{"compound": "rhombohedral NaN₃", "method": "r²SCAN", "remark": "elastically unstable", "elastic stiffness C11 [GPa]": 37.8, "elastic stiffness C12 [GPa]": 14.0, "elastic stiffness C13 [GPa]": 21.8, "elastic stiffness C33 [GPa]": 104, "elastic stiffness C44 [GPa]": -6.3, "elastic stiffness C14 [GPa]": -0.4}
{"compound": "V₂NiO₆", "space_group": "#15", "method": "r2SCAN+U", "net magnetization [T]": 0.20}
{"compound": "Ga₂ZnMgO₅", "space_group": "#33", "system": "no spin", "method": "r2SCAN+U", "heat of formation [eV/atom]": -2.19}
{"compound": "W₆VTi", "space_group": "#123", "method": "r²SCAN", "L* (CIELAB colour)": 79, "a* (CIELAB colour)": 1, "CIELAB b* (+ yellow, − blue)": 2, "C*ab": 3}
{"compound": "In₉LaCa₂", "space_group": "#123", "method": "r²SCAN", "reflectance at 450 nm [%]": 78, "reflectance at 550 nm [%]": 80, "reflectance at 633 nm [%]": 80, "reflectance at 650 nm [%]": 81}
{"compound": "Sn₃AuRh₄La₂", "space_group": "#115", "method": "r²SCAN", "heat of formation [eV/atom]": -0.73}
{"compound": "SnTiS₄", "space_group": "#12", "method": "r2SCAN+rVV10", "heat of formation [eV/atom]": -0.94}
{"compound": "Tc₄MnCu₂NaO₁₂", "space_group": "#71", "method": "r2SCAN+U+rVV10", "magnetisation μ₀M with spins free to rotate [T]": 0.20, "net moment per magnetic atom from an unconstrained noncollinear calculation [μB]": 0.51}
{"compound": "CoMnCrO4", "space_group": "P4122", "system": "at 600 K", "method": "r2SCAN+U", "median phonon mean free path for heat conduction [nm]": 39, "v_median of heat-carrying phonons [km s⁻¹]": 4.0, "median phonon lifetime (heat-carrying modes) [ps]": 8.9}
{"compound": "TcI₃Br", "space_group": "#11", "method": "r2SCAN+rVV10", "main component Vzz of the EFG tensor at Tc [×10²¹ V/m²]": -11.5, "Tc quadrupolar asymmetry parameter ηQ": 0.09, "magnitude of e²qQ/h at the Tc site [MHz]": 35.9, "highest Tc NQR frequency [MHz]": 5.98, "main component Vzz of the EFG tensor at Br [×10²¹ V/m²]": 30.7, "Br quadrupolar asymmetry parameter ηQ": 0.01}
{"compound": "InCuTi₄N₂", "space_group": "#187", "method": "r2SCAN+D3(BJ)-ATM+SOC", "N(E) within ~0.2 eV of EF [states/eV per atom]": 0.532}
{"compound": "Mg3PtO2(BO3)2", "space_group": "C2/m", "method": "r2SCAN shifted to the HSE06 gap", "energy at which direct absorption first reaches 1 per micrometre [eV]": 4.56, "computed optical absorption onset relative to Eg [eV]": 0.46, "energy at which direct absorption first reaches 10 per micrometre [eV]": 4.63, "linear absorption coefficient (direct transitions, 589 nm) [per μm]": 0.00, "photovoltaic efficiency limit of a 0.5 μm film from direct optical transitions [%]": 0.0}
{"compound": "RuTl₂RbF₈", "space_group": "#10", "method": "r2SCAN shifted to the HSE06 gap", "computed optical absorption onset relative to Eg [eV]": 0.02, "energy at which direct absorption first reaches 10 per micrometre [eV]": 1.29, "linear absorption coefficient (direct transitions, 589 nm) [per μm]": 8.0, "photovoltaic efficiency limit of a 0.5 μm film from direct optical transitions [%]": 28.0}
{"compound": "NaGeSbO₅", "space_group": "#15", "method": "r²SCAN", "total (electronic + ionic) dielectric constant": 9.4}
{"compound": "SeS2", "space_group": "P1", "system": "electrons", "method": "r2SCAN + SOC", "(PF/τ)_max (300 K) [×10¹⁰ W/(m K² s)]": 8.8, "(PF/τ)_max (600 K) [×10¹⁰ W/(m K² s)]": 26, "(PF/τ)_max (900 K) [×10¹⁰ W/(m K² s)]": 41}
{"compound": "AlB2-type ZrB2", "space_group": "P6/mmm", "method": "revPBE", "lattice constant a [angstrom]": 3.183, "cell parameter along the c axis [angstrom]": 3.555, "lab value": "a = 3.168, c = 3.523 Å (hexagonal)"}
{"compound": "CsO₂Cl", "space_group": "#63", "system": "+3% biaxial strain in the (100) plane", "method": "mTASK", "mh* (harmonic average over directions) [m0]": 3.127}
{"compound": "Na5Ho4Si4O16F", "space_group": "I-4", "method": "r²SCAN", "wavenumber of the most intense infrared band [cm^-1]": 934, "highest infrared intensity among the vibrational modes [km/mol]": 3132, "infrared intensity sum [km/mol]": 17383, "largest ωLO among the polar modes [cm^-1]": 1040}
{"compound": "Hf2Rh", "space_group": "Fd-3m", "method": "r²SCAN", "remark": "has imaginary modes", "lowest phonon frequency ω_min (imaginary shown as negative) [cm^-1]": -22, "highest phonon frequency ω_max [cm^-1]": 167}
{"compound": "SnMg₄Sb", "space_group": "#123", "method": "r²SCAN", "K0 [GPa]": 41}
{"compound": "ZrInCuSe₃", "space_group": "#63", "system": "Mg-on-Cu substitution (Mg_Cu), in the growth that favours it most", "method": "r2SCAN with HSE06 band edges", "E_f(q = +1, EF = E_VBM) [eV]": 0.14, "E_f(q = 0, EF = E_VBM) [eV]": 0.93}
{"compound": "Ag2TeO3", "space_group": "P21/c", "system": "Sb on Te's site", "method": "DD-RSH-CAM", "remark": "further charges may be stable", "(0/−) level relative to the valence band maximum [eV]": 1.17, "(0/−) level's depth below the conduction band minimum [eV]": 2.88}
{"compound": "NiZnSrO₃", "space_group": "#26", "method": "r2SCAN+U", "net magnetization [T]": 0.05, "energy by which FM order is favored over the best competing order [meV per magnetic atom]": -79}
{"compound": "Cs₅OBrCl₂", "space_group": "#71", "method": "r2SCAN+rVV10", "Cs 5p electron count per atom (filled states)": 6.0, "barycentre of the filled part of the Cs 5p band referenced to the valence band edge Ev [eV]": -9.73, "O 2p electron count per atom (filled states)": 5.5, "barycentre of the filled part of the O 2p band referenced to the valence band edge Ev [eV]": -0.97, "Br 4p electron count per atom (filled states)": 5.8, "barycentre of the filled part of the Br 4p band referenced to the valence band edge Ev [eV]": -4.05}
{"compound": "GaSc₂C MAX phase", "method": "r²SCAN", "ε1 at 633 nm": -1.4, "imaginary part of the dielectric constant at a wavelength of 633 nm": 13}
{"compound": "CaCl2-type CaBr₂", "space_group": "#58", "method": "r2SCAN+rVV10", "elastic stiffness C44 [GPa]": 11.5, "elastic stiffness C55 [GPa]": 8.4, "elastic stiffness C66 [GPa]": 27.0}
{"compound": "YbSe₂(111) surface", "space_group": "#129", "system": "outermost layer Yb, subsurface Se", "method": "r²SCAN", "magnetization integrated within the sphere around each topmost Yb atom [μB]": 0.51}
{"compound": "rock-salt BaSe", "space_group": "Fm-3m", "system": "interstitial Li, in the growth that favours it most", "method": "r2SCAN+rVV10 with HSE06 band edges", "formation energy with the Fermi level at midgap [eV]": -0.58}
{"compound": "In₅Hf₆Sb(010) surface", "space_group": "#65", "system": "6.6 Å film", "method": "mBEEF", "remark": "doubtful: it includes the strain energy of another functional's geometry", "surface energy per unit area [J m⁻²]": 1.34}
{"compound": "FeInAs₂O₈", "space_group": "#119", "method": "r2SCAN+U", "highest phonon frequency ω_max [cm^-1]": 960, "highest LO phonon frequency at Γ [cm^-1]": 938, "average phonon wavenumber [cm^-1]": 391, "Debye temperature from the mean lattice vibrational frequency [K]": 750, "maximum phonon gap width Δω_max [cm^-1]": 217, "energy of zero-point lattice vibrations [meV per atom]": 72.7}
{"compound": "C3H6NO5PZn", "space_group": "P21/c", "method": "r2SCAN+rVV10", "energy above the hull (EAH) [meV per atom]": 133, "cohesive energy of the solid [eV/atom]": 4.61, "volumetric mass density [g/cm3]": 2.35}
{"compound": "FeScO2Br2", "space_group": "Pmm2", "method": "r2SCAN+U+rVV10", "layer exfoliation energy [meV/Å²]": 14.9, "exfoliation energy [meV per atom]": 34, "vacuum level shift ΔE_vac across the layer [eV]": 0.34, "single-layer thickness (outermost atoms, center to center) [angstrom]": 5.64, "relaxation strain of the exfoliated layer [%]": 0.0}